Calculated properties

r²SCAN run on tetragonal AlCaO2 (space group I4_1/a, #88) finished: volume of the unit cell (Z = 16) = 1149 Å³
r²SCAN run on tetragonal Sn4KCsCl10 (space group I422, #97) finished: volume of the unit cell = 963.1 Å³, number of atoms in the cell = 32
GGA-PBEsol run on orthorhombic GaAlFe3Re3 (space group Fmmm, #69) finished: cell volume V = 835.7 Å³, number of formula units Z = 8
PET-OMAD-S+D3(BJ) (machine-learned potential) run on rhombohedral Zn4MgS4Se (space group R3m, #160) finished: unit cell volume (hexagonal axes) = 596.1 Å³, number of formula units Z = 3, volume per atom = 19.87 Å³